DFT results

Task: estimate the DFT (r2SCAN) result for LaAg (Pnma).
Answer: nearest-neighbour Ag–Ag distance 2.99 Å and closest La–Ag contact distance 3.18 Å

Task: estimate the DFT (r2SCAN) result for Zn3Ga2Se6 (R3).
Answer: αe 0.487, binding energy of the electron polaron 14 meV, electron effective mass including polaronic renormalisation 0.19 m0, hole–LO-phonon Fröhlich coupling αh 1.29, binding energy E_pol of a hole polaron 36 meV and hole polaron effective mass 1.2 m0

Q: What does DFT (r2SCAN) give for Sc4GeAsS2 (P2/m)?
A: The As quadrupolar coupling constant CQ (absolute value) is 4.11 MHz and the highest NQR transition frequency for As is 2.05 MHz.

Q: What does DFT (r2SCAN) give for the (211) surface of CaMgCu4 (F-43m)?
A: The surface energy is 1.2 J/m^2.

Task: estimate the HSE06+D3 result for PdSe2I6 (P-1) (at 4 GPa).
Answer: lowest Γ-point phonon frequency excluding acoustic modes (imaginary reported as negative) 23.94 cm^-1

Task: estimate the DFT (r2SCAN) result for MgCN2 (Pnma).
Answer: ρ 2.528 g/cc, nearest-neighbor distance averaged over all atoms 1.462 Å, a 10.82 Å, b 3.261 Å, unit-cell edge length c 4.791 Å and closest interatomic contact involving magnesium 2.180 Å

Q: What does DFT (r2SCAN) give for a neutral Y vacancy in X2 phase yttrium orthosilicate (site 8f at 0.04 0.24 0.47, Y-rich)?
A: The E_form is 14.0 eV.

Q: What does r2SCAN+rVV10 with HSE06 band edges give for N on S's site in AsS2 (P21) (site 2a at 0.32 0.51 0.98, in the growth that favours it most)?
A: The midgap formation energy is 3.05 eV.

Q: What does r2SCAN+rVV10 with HSE06 band edges give for N on the S site in BaZnSnS4 (Fdd2) (site 16b at 0.03 0.38 0.63)?
A: The E_ZPL (electron capture, initial charge 0) is 2.26 eV, the relaxation energy for electron capture in charge state 0 is 0.64 eV, the average phonon energy for electron capture in charge state 0 is 27 meV, the lower limit of the Huang-Rhys parameter for electron capture at q = 0 is 23.6 and the Eem (radiative e⁻ capture, initial charge 0) is 1.63 eV.

Q: What does DFT (r2SCAN) give for Ca8B3N8 (C2/m)?
A: The DOS at EF is 0.073 per eV per atom.

Task: estimate the HSEsol result for Li2AuAs (P63/mmc).
Answer: lowest Γ-point phonon frequency excluding acoustic modes (imaginary reported as negative) 11.70 cm^-1

Q: What does DFT (r2SCAN) give for Sc3AlC4 (Immm)?
A: The L* (CIELAB colour) is 68, the CIELAB red-green coordinate a* is 4, the CIELAB b* is -1 and the chroma C* is 4.

Task: estimate the PET-OMAD-S (machine-learned potential) result for BaPtGa3 (I4mm).
Answer: K0 67 GPa

Task: estimate the r2SCAN+rVV10 and r2SCAN result for Cs2PtCl4 (P4/mmm).
Answer: αe 5.93 and mean longitudinal optical phonon energy 13 meV

Task: estimate the DFT (LDA) result for Ag2AlBS4 (I-4).
Answer: harmonic mean of the directional hole effective masses 0.859 m0

Task: estimate the DFT (r2SCAN) result for V3ZnC (Cmcm).
Answer: stiffness coefficient c11 310 GPa, stiffness coefficient c12 131 GPa, stiffness coefficient c13 143 GPa, stiffness coefficient c22 297 GPa, stiffness coefficient c23 88.7 GPa and stiffness coefficient c33 301 GPa

Q: What does DFT (r2SCAN) give for Ta2NbMo3 (P4/mmm)?
A: The cell volume per atom is 17 A^3/atom.

Q: What does DFT (r2SCAN) give for Pd9PtBi2 (P4/mmm)?
A: The volume-specific absorption cross-section σ_abs/V of a small sphere in H₂O (400–700 nm) is 13 μm²/μm³ and the volume-specific absorption cross-section σ_abs/V of a small sphere in H₂O (700–1350 nm) is 3.5 μm²/μm³.

Q: What does r2SCAN+U give for Cu3Co3Te2O12 (I213)?
A: The electron effective mass is 7.10 m0.

Q: What does DFT (PBEsol) give for Al2Si2S3O3 (P1)?
A: The computed bandgap is 2.4 eV.

Q: What does DFT (r2SCAN) give for TiPtGa2 (P4/mmm)?
A: The interband ε2 at 3 eV is 14 and the interband ε2 at 5 eV is 10.

Q: What does hybrid DFT (HSE06) give for Ge4S7Te (R3m)?
A: The shear modulus (VRH average) is 29.31 GPa, the polycrystalline Young's modulus (Hill) is 74.68 GPa, the elastic stiffness coefficient c11 is 96.67 GPa, the elastic stiffness coefficient c12 is 33.73 GPa, the elastic stiffness coefficient c13 is 28.44 GPa and the elastic stiffness coefficient c33 is 123.3 GPa.

Task: estimate the r2SCAN+U+rVV10 result for PbTiO3 (lead titanate) (R-3).
Answer: ΔHf -2.5 eV atom⁻¹
Experimentally, PbTiO3 (macedonite, P4mm) has a formation enthalpy of -1198.7 kJ/mol (298.15 K).

Task: estimate the DFT (r2SCAN) result for Ti10O13N3 (Cm).
Answer: lowest plasma energy ħω_p over all polarisations 0.69 eV, intermediate-to-maximum principal plasma frequency ratio 0.39, flat-surface absorptance averaged over the solar spectrum 60 %, plasmonic figure of merit −ε′/ε″ at 555 nm 0.00 and reflectance at 555 nm 9 %

Task: estimate the r2SCAN+rVV10 result for LaEuI4 (C2/c).
Answer: total magnetic moment per atom 0.0 μ_B/atom

Q: What does DFT (r2SCAN) give for Al2AsP (P-4m2)?
A: The stiffness coefficient c11 is 157 GPa, the stiffness coefficient c12 is 31.3 GPa, the stiffness coefficient c13 is 60.9 GPa, the stiffness coefficient c33 is 127 GPa, the stiffness coefficient c44 is 62.3 GPa and the stiffness coefficient c66 is 32.9 GPa.

Task: estimate the r2SCAN+rVV10 result for Al3Sc(111) on a Na2O(111) (antifluorite structure) substrate (remark: this method failed its lab check).
Answer: reversible work per unit area to separate the interface into two free surfaces 0.68 J/m^2, work of adhesion (capped at twice the metal surface energy) 0.68 J/m^2 and equilibrium wetting angle θeq 123 °

Task: estimate the r2SCAN+rVV10 result for SrBi2O4(100) [C2/m] deposited on CsPbBr3(110) [Pm-3m].
Answer: work per unit area to separate the interface into two free surfaces 0.235 J/m^2, shortest interatomic distance across the interface 2.75 Å and interface dipole Δ -1.17 eV

Task: estimate the r2SCAN+rVV10 with HSE06 band edges result for the Ba5Ta4O15(0001) [P-3m1]/LaYO3(110) [Pnma] heterojunction.
Answer: VBO (Ba5Ta4O15 relative to LaYO3) -1.03 eV and CBO (Ba5Ta4O15 relative to LaYO3) -3.04 eV

Q: What does r2SCAN+rVV10 with HSE06 band edges give for the MoSe2(0001) [P63/mmc]/TiO2(110) [P42/mnm] heterojunction?
A: The VBO (MoSe2 relative to TiO2) is 2.51 eV and the CBO (MoSe2 relative to TiO2) is 0.54 eV.

Q: What does DFT (r2SCAN) give for Sc6InS4 (Cmcm)?
A: The plasma frequency ωp is 2.2 eV, the root mean square electron velocity on the Fermi surface is 0.26 ×10⁶ m/s, the total DOS at the Fermi level (both spins) is 0.51 per eV per atom, the electron–phonon mass-enhancement parameter λ is 0.38, the transport electron-phonon coupling constant is 0.41 and the energy below which phonons contribute 50% of the transport coupling constant λtr is 19 meV.

Q: What does DFT (r2SCAN) give for Ca2Au2In3 (C2/m)?
A: The cell volume per atom is 24 A^3/atom.